When Ba2HoInSe5 (Cmc21) is calculated with r2SCAN+rVV10 (remark: 4f moments left out), the total spin moment is 0.00 μB per formula unit.
We ran r2SCANh on Sr3UO6 (P21/c) and found that its magnetic moment is 0.00 μB per formula unit.
We ran r2SCAN+rVV10 on CsHf<sub>6</sub>Te<sub>2</sub> (Cmce, no. 64) (remark: the magnetic order is undecided) and found that its total spin moment per formula unit is 0.38 μB.
We ran PBEsol on Fe<sub>4</sub>Co<sub>3</sub>Ni (Cmmm, no. 65) (remark: another spin order may be lower) and found that its magnetic moment per formula unit is 16.58 μB.
When SrCu3SbO5 (P1) is calculated with r2SCAN, the magnetic moment is 0.00 μB/formula unit.
We ran r2SCAN+U on Ni<sub>7</sub>Ga<sub>2</sub>O<sub>10</sub> (Cm, no. 8) and found that its magnetic moment is 1.00 μB/formula unit.
When Li<sub>2</sub>Mn<sub>2</sub>GaTe<sub>5</sub> (C2, no. 5) is calculated with r2SCAN, the net magnetic moment is 9.0 μB per formula unit.
When Ir2ZnB2 (I4/mmm) is calculated with r2SCAN, the total magnetic moment is 0.00 μB per formula unit.